* CaC2-type LuC2 in I4/mmm, tetragonal: optB86b-vdW ΔHf -0.25 eV per atom; vs expt.: formation enthalpy -117 kJ/mol (298 K)
* Fr2PtSb2 in Cmcm, orthorhombic: r²SCAN+rVV10 ΔHf -0.56 eV per atom
* Co21Ga0.5Ti1.5B6 in Fm-3m, cubic, configurationally random alloy: DFT (r2SCAN) ΔHf -0.19 eV per atom
* cubic SiB6: r²SCAN0 ΔHf 0.53 eV per atom; vs expt.: SiB6 (phase not stated): formation enthalpy -117 kJ/mol
* SrMg2Y in P4/mmm, tetragonal: DFT (r2SCAN) ΔHf -0.07 eV per atom
* ZrS in I41md: DFT (r2SCAN) ΔHf -1.84 eV per atom
* SrGa2Al6 in P4/mmm, tetragonal: DFT (r2SCAN) ΔHf -0.17 eV per atom
* Y2BiH3 in C2/m, monoclinic: DFT (r2SCAN) ΔHf -0.82 eV per atom
* W2N in I41/amd, tetragonal: rev-vdW-DF2 ΔHf -0.19 eV per atom; vs expt.: W2N (Fm-3m): formation enthalpy -17 kcal/mol (298 K)
* ordered In0.25Ga0.5Al0.25 in Pmmm, orthorhombic: hybrid DFT (HSE06) (remark: doubtful: it includes the strain energy of another functional's geometry) ΔHf 0.07 eV per atom
* V2CrMoPt8 in Fmmm, orthorhombic: DFT (LDA) (remark: not the ground state; doubtful: it includes the strain energy of another functional's geometry) ΔHf -0.41 eV per atom
* LaAu5Zn in Pnma, orthorhombic: DFT (r2SCAN) ΔHf -0.54 eV per atom
* TaCo2Zn in Fm-3m, cubic: DFT (r2SCAN) ΔHf -0.22 eV per atom
* NaAgLi2ZrO4 in Cm: RPA@r²SCAN ΔHf -2.21 eV per atom
* La4Si3 in I-43d: r²SCAN+rVV10 ΔHf -0.77 eV per atom
* W10Mo5Tc3SnBi in Amm2, orthorhombic, nonmagnetic calculation: r²SCAN+rVV10 ΔHf 0.03 eV per atom